Task: estimate the r²SCAN+SOC result for orthorhombic Ti₂In (Cmcm).
Answer: magnetic anisotropy constant K 0.13 MJ/m³ and MAE 0.022 meV per magnetic atom

Q: What does r²SCAN+SOC give for Ti2NbIn2 (C2/m)?
A: The magnetic anisotropy constant K is 0.12 MJ/m³ and the MAE is 0.035 meV per magnetic atom.

Task: estimate the r²SCAN+SOC result for monoclinic Fe₂Pd₈Sn (C2/m).
Answer: magnetic anisotropy constant K 0.49 MJ/m³, MAE 0.25 meV per magnetic atom, μ₀H_a 2.1 T, hardness parameter κ 1.34, theoretical maximum energy product 68 kJ/m³ and spin part of the magnetisation 0.58 T

Q: What does r²SCAN+SOC give for tetragonal Cs₃MnF₅ (I4/mcm)?
A: The magnetic anisotropy constant K is 0.013 MJ/m³ and the MAE is 0.017 meV per magnetic atom.